At the r2SCAN meta-GGA level, MgIrPtZn (space group F-43m, cubic) shows an imaginary part of the interband dielectric function at 0.5 eV of 18, an imaginary part of the interband dielectric function at 0.75 eV of 20, an imaginary part of the interband dielectric function at 1 eV of 21, an imaginary part of the interband dielectric function at 1.25 eV of 23, an imaginary part of the interband dielectric function at 1.5 eV of 24 and an imaginary part of the interband dielectric function at 2 eV of 18.
At the r2SCAN meta-GGA level, Y8S7 (space group Fm-3m, cubic) shows an imaginary part of the interband dielectric function at 0.5 eV of 95, an imaginary part of the interband dielectric function at 0.75 eV of 55, an imaginary part of the interband dielectric function at 1 eV of 32, an imaginary part of the interband dielectric function at 1.25 eV of 20, an imaginary part of the interband dielectric function at 1.5 eV of 12 and an imaginary part of the interband dielectric function at 2 eV of 6.0.
At the r2SCAN meta-GGA level, Hf6RhAl2 (space group P-62m, hexagonal) shows an imaginary part of the interband dielectric function at 3 eV of 17 and an imaginary part of the interband dielectric function at 5 eV of 10.
According to r²SCAN+rVV10, Gd6FeBi2 (space group P-62m, hexagonal) has an imaginary part of the interband dielectric function at 0.5 eV of 22, an imaginary part of the interband dielectric function at 0.75 eV of 21, an imaginary part of the interband dielectric function at 1 eV of 25, an imaginary part of the interband dielectric function at 1.25 eV of 21, an imaginary part of the interband dielectric function at 1.5 eV of 18 and an imaginary part of the interband dielectric function at 2 eV of 13.
At the r²SCAN+U level, KSrFeCmO6 (space group F-43m) shows an imaginary part of the interband dielectric function at 3 eV of 4.9 and an imaginary part of the interband dielectric function at 5 eV of 1.5.
According to r2SCAN meta-GGA, LaNi4P2 (space group P42/mnm) has an imaginary part of the interband dielectric function at 0.5 eV of 74, an imaginary part of the interband dielectric function at 0.75 eV of 42, an imaginary part of the interband dielectric function at 1 eV of 27, an imaginary part of the interband dielectric function at 1.25 eV of 24, an imaginary part of the interband dielectric function at 1.5 eV of 22 and an imaginary part of the interband dielectric function at 2 eV of 17.
According to r²SCAN+rVV10, Na3BaYb2BiSb2 (space group Amm2, orthorhombic) has an imaginary part of the interband dielectric function at 3 eV of 14 and an imaginary part of the interband dielectric function at 5 eV of 6.2.
At the r²SCAN+rVV10 level, Ba2Y3Se6 (space group C2/m, monoclinic) shows an imaginary part of the interband dielectric function at 0.5 eV of 0.57, an imaginary part of the interband dielectric function at 0.75 eV of 0.15, an imaginary part of the interband dielectric function at 1 eV of 0.05, an imaginary part of the interband dielectric function at 1.25 eV of 0.06, an imaginary part of the interband dielectric function at 1.5 eV of 0.32 and an imaginary part of the interband dielectric function at 2 eV of 0.34.